Within r2SCAN+rVV10, Tl2RuCl4F2 (C2/m) is found to have a volume of the conventional unit cell (Z = 2) of 401.6 Å³.
CdBeS<sub>2</sub> (#33) was studied in r2SCAN+rVV10, where its volume of the conventional unit cell (16 atoms) equals 302.4 Å³.
Zr<sub>2</sub>PdMn<sub>3</sub>Al<sub>2</sub> (#156) was studied in DFT (r2SCAN) (remark: doubtful), where its volume of the conventional unit cell equals 138.9 Å³ and its number of formula units Z equals 1.
Li3Al2 (R-3m) was studied in BLYP, where its volume of the conventional unit cell (hexagonal axes) equals 248.8 Å³ and its number of formula units Z equals 3.
tetragonal AuCsBr3 perovskite (I4/mmm) was studied in r2SCAN0, where its volume of the conventional unit cell equals 710.0 Å³ and its number of formula units Z equals 4.
Ti<sub>4</sub>FeCo (#123) was studied in DFT (r2SCAN), where its volume of the conventional unit cell equals 86.46 Å³, its number of atoms in the cell equals 6 and its volume per atom equals 14.41 Å³.
Within PET-MAD-S 1.6 (machine-learned potential), KAl<sub>2</sub>Ga (#216) is found to have a volume of the conventional unit cell of 348.7 Å³, a number of atoms in the cell of 16 and a volume per atom of 21.80 Å³.
Within r2SCAN+rVV10, MnP-type platinum monogermanide is found to have a volume of the conventional unit cell of 129.8 Å³, a number of atoms in the cell of 8 and a volume per atom of 16.22 Å³.
Within HSE06+D3(BJ), HfTe (#129) (remark: doubtful: it relaxed to a cell whose proportions differ from the given one's by over 8%) is found to have a volume of the conventional unit cell (4 atoms) of 88.52 Å³ and a volume per atom of 22.13 Å³.
LiMgGaAlPbBi (#6) was studied in DFT (r2SCAN), where its volume of the conventional unit cell (Z = 13) equals 1886 Å³.
K<sub>2</sub>InPuCl<sub>6</sub> (#14) was studied in r2SCAN+rVV10, where its volume of the conventional unit cell equals 618.0 Å³ and its number of formula units Z equals 2.
Cu<sub>2</sub>ZnGeSeS<sub>3</sub> (#8) was studied in hybrid DFT (HSE06), where its volume of the conventional unit cell (Z = 2) equals 314.4 Å³ and its volume per atom equals 19.65 Å³.
Within DFT (LDA), In<sub>3</sub>PAs<sub>2</sub> (#44) is found to have a volume of the conventional unit cell of 316.3 Å³, a number of atoms in the cell of 12 and a volume per atom of 26.36 Å³.
Within SCAN+rVV10, LaCu<sub>2</sub>P<sub>2</sub> (#164) is found to have a volume of the conventional unit cell of 90.45 Å³, a number of atoms in the cell of 5 and a volume per atom of 18.09 Å³.
Within DFT (r2SCAN), FePdSe<sub>4</sub> (#148) is found to have a volume of the conventional unit cell (hexagonal axes, 72 atoms) of 1300 Å³ and a volume per atom of 18.06 Å³.
Within r2SCAN+SOC, TiSF2 (P4/mmm) is found to have a volume of the conventional unit cell of 69.96 Å³ and a number of atoms in the cell of 4.